Simulation summary

In₄Ga₈O₁₅(AsO₄)₂ (P321), (0001)-oriented surface by r2SCAN+rVV10 -> surface semilocal IP 9.62 eV, surface electron affinity E_ea calculated with a semilocal XC functional 7.98 eV
CdAlSbTe (R3m), V_Cd by r2SCAN+rVV10 with HSE06 band edges (remark: further charges may be stable) -> emission linewidth at 300 K for electron capture by the -1 charge state 0.36 eV
Ag₂Zn₄Ga₅ (C2/m) by DFT (r2SCAN) -> electron occupation of the 4p subshell per gallium atom 2.5, DOS-weighted average of E − E_F over occupied Ga 4p states -3.99 eV
SrMnIrP₂ (I4̄m2), (100)-oriented surface, thickness t = 5.9 Å by PBEsol+DMFT -> maximum dynamically screened moment of a d shell in the paramagnetic state 2.612 μB, max. instantaneous d moment 2.940 μB
CrSnO₄ (Cmmm), (110)-oriented surface, O termination above Cr by DFT (r2SCAN) -> work function 6.4 eV
covellite copper(II) sulphide by DFT (r2SCAN) -> net magnetic moment μ 0.0 μB/atom
ScAgHfS₄ (Imma), with the lattice vectors of ScAgHfSe₄ by revPBE0 -> theoretical electronic band gap 2.7 eV
Hf₂Zr₃AlSi₂N (C2/c) by DFT (r2SCAN) -> bulk modulus B 151 GPa